First-principles data

| crystal | space group | case | functional | remark | result | measured |
|---|---|---|---|---|---|---|
| H9 Li2 Re1 | Cm | - | r2SCAN meta-GGA | - | formation enthalpy -0.25 eV per atom | - |
| rocksalt tantalum nitride | - | - | r2SCAN meta-GGA | - | density of states at the Fermi level with spin-orbit coupling 0.36 per eV per atom; cohesive energy including spin-orbit coupling 7.10 eV per atom | TaN (hexagonal, P-62m): cohesive energy 7.8 eV per atom (atomization enthalpy at 298 K, thermochemical cycle) |
| C$_{13}$H$_{16}$Ru | P$\bar{1}$ | - | rVV10 | without LO-TO splitting | highest phonon wavenumber at q = 0 (without LO–TO splitting) 3118 cm^-1 | - |
| magnesium cyanamide | R$\bar{3}$m | free carriers (electrons) | HSE06 with spin–orbit coupling | - | Seebeck coefficient (1e+18 cm⁻³ doping, 300 K) -588 μV/K; Seebeck coefficient (1e+19 cm⁻³ doping, 300 K) -391 μV/K; Seebeck coefficient (1e+20 cm⁻³ doping, 300 K) -200 μV/K; Seebeck coefficient (1e+21 cm⁻³ doping, 300 K) -61 μV/K | - |
| CsCu2ICl2 | P21/m | electrons | HSE06 with spin–orbit coupling | - | Seebeck coefficient (1e+18 cm⁻³ doping, 900 K) -520 μV/K; Seebeck coefficient (1e+19 cm⁻³ doping, 900 K) -324 μV/K; Seebeck coefficient (1e+20 cm⁻³ doping, 900 K) -145 μV/K | - |
| CaCu3Si4O12 | Im-3 | - | GAM | - | net magnetic moment μ 0.15 μ_B/atom | - |
| Cl2 Fe2 O4 Sr3 | I4/mmm | - | r2SCAN+U | - | Bader partial charge averaged over Sr sites 1.59 e; Bader partial charge averaged over Fe sites 1.29 e; Bader partial charge averaged over O sites -1.42 e; Bader partial charge averaged over Cl sites -0.83 e | - |
| Al9 Ba1 Ru2 | P6/mmm | aluminum interstitial migration, path: the easiest | r2SCAN on a learned potential's paths | - | E$_m$ 1.09 eV | - |